RhSnTe [#14], p-type transport by r²SCAN + spin-orbit coupling (remark: The undoped crystal's own electrons and holes change the coefficient by 10 μV/K or more up to 10¹⁸ per cm³ at 300 K, up to 10¹⁹ at 600 K and up to 10²⁰ at 900 K, and the second set's often at heavier doping and lower temperature too. Those values hang on the gap, and on giving electrons and holes the same relaxation time. r2SCAN usually makes a gap too narrow. HSE06 gives these bands a gap of 0.49 eV) → Seebeck coefficient S at T = 900 K and doping concentration 1e+18 cm⁻³ 24 μV/K, Seebeck coefficient S at T = 900 K and doping concentration 1e+19 cm⁻³ 75 μV/K, Seebeck coefficient S at T = 900 K and doping concentration 1e+20 cm⁻³ 240 μV/K, Seebeck coefficient S at T = 900 K and doping concentration 1e+21 cm⁻³ 124 μV/K